Crystal  Space group  Functional  Result
GaB2N2P  P3m1  BEEF-vdW  unit cell volume 119.5 Å³; number of formula units Z 2
C$_{3}$SeCl  P2/c, No. 13  r2SCAN+D4  unit cell volume 356.8 Å³; number of atoms in the cell 20
HfZrSiSe$_{6}$  P3m1, No. 156  DFT (PBEsol)  unit cell volume (Z = 1) 187.0 Å³
Tl2CdGeS4  I-42m  r2SCAN+rVV10  unit cell volume 390.9 Å³; number of atoms in the cell 16
NiW$_{2}$O$_{6}$  P4$_{2}$/mnm, No. 136  r2SCAN+U  unit cell volume (18 atoms) 199.1 Å³
TaNbC2  P4/mmm  DFT (PBE)  unit cell volume 44.92 Å³; number of formula units Z 1; volume per atom 11.23 Å³
La$_{2}$Zn$_{6}$Sn$_{2}$Ge  Amm2, No. 38  vdW-DF2  unit cell volume 519.9 Å³; number of formula units Z 2
3R-MoSSe  R3m  optB88-vdW  unit cell volume (hexagonal axes) 178.9 Å³; number of formula units Z 3